DFT results

## Zr$_2$SrBaO$_6$ (P4/mmm, tetragonal)
r2SCANh results
ΔE$_f$: -3.6 eV per atom

## Y$_4$O$_5$ (P$\bar{4}$3m, cubic)
r²SCAN results
largest atom-resolved magnetic moment: 0.06 μ_B
saturation magnetization: 0.15 T
abs((N_↑ − N_↓)/(N_↑ + N_↓)) at E$_F$: 91 %

## Ga$_2$ZnAg$_5$ (Pbam, orthorhombic)
r²SCAN results
DOS at the Fermi level: 0.28 per eV per atom

## LaPd2Ge (Pnma)
r²SCAN results
average atomic basin volume of lanthanum from Bader analysis: 21.1 Å^3
average atomic basin volume of palladium from Bader analysis: 20.4 Å^3
average atomic basin volume of germanium from Bader analysis: 17.6 Å^3